Simulation summary

We ran BSE on r2SCAN on Y$_2$O$_2$(O$_2$) (C2/m) (element: O, site: O2) and found that its Bethe-Salpeter exciton binding energy E$_b$ of the first O 1s absorption peak is 4.5 eV and its linear dichroism at the O 1s absorption edge is 16.13 Mb.